DFT results

Compound, Space group, System, Functional, Result
Cd2AsBr, R3m, "two-dimensional structure, 1-layer", PBE+D3(BJ), cleavage energy 0.28 J/m²
LiThNSe, P4/nmm, -, r²SCANh, computed min. direct gap 3.29 eV; bandgap calculated with spin–orbit coupling (SOC) 3.12 eV; density ρ 7.30 g/cm3; decomposition energy ΔE_d (compound minus competing phases) -4 meV per atom